{"compound": "NiIr3Si2", "space_group": "P-4m2", "method": "DFT (r2SCAN)", "cell volume (Z = 1) [Å³]": 85.02}